DFT results

Within r2SCAN, chalcopyrite CuAlSe2 (remark: doubtful) is found to have a c-axis phonon thermal conductivity κph at T = 300 K of 6.135 W/m·K.